Simulation summary

3R-AgInO2, Ni substitutional on In, in equilibrium with the phases into which the crystal would decompose
functional: r²SCAN with HSE06 band edges
formation energy with the Fermi level at midgap: 0.68 eV

AgGa (Pnma)
functional: r²SCAN
DOS at the Fermi level: 0.23 per eV per atom

K2Ba5Mg4Mn8As12 (I4/mmm)
functional: r²SCAN+rVV10
largest local moment: 3.97 μB
saturation magnetisation μ_0M_s: 0.00 T
ferromagnetic stabilization energy relative to the lowest competing magnetic order: -417 meV per magnetic atom

Ca2Ge (Fm-3m), Y substitutional on Ca, in the growth that favours it most
functional: r²SCAN with HSE06 band edges
formation energy at the VBM for charge state +1: -0.78 eV
formation energy at the VBM for charge state 0: 0.23 eV

Sc4Co2Au (R-3m)
functional: r²SCAN
shortest Sc–Co distance: 2.66 Å
shortest Sc–Au distance: 2.83 Å

Tb2InGe2 (P4/mbm)
functional: r²SCAN
principal EFG component V_zz at the In site: -7.88 ×10²¹ V/m²
η_Q(In): 0.00
In quadrupolar coupling magnitude: 147 MHz
position of the highest-frequency peak in the indium NQR spectrum: 24.5 MHz
principal EFG component V_zz at the Ge site: -11.4 ×10²¹ V/m²
η_Q(Ge): 0.14

FeNi6Sb (P4/mmm)
functional: r²SCAN
3d-projected electron count per Fe site in the occupied bands: 6.5
occupied Fe 3d band center relative to the Fermi level: -3.90 eV
3d-projected electron count per Ni site in the occupied bands: 8.9
occupied Ni 3d band center relative to the Fermi level: -2.30 eV
5s-projected electron count per Sb site in the occupied bands: 1.6
occupied Sb 5s band center relative to the Fermi level: -11.08 eV

NiPd3S4 (P42/m)
functional: r²SCAN
remark: may be too low, without LO-TO splitting
maximum phonon wavenumber: 404 1/cm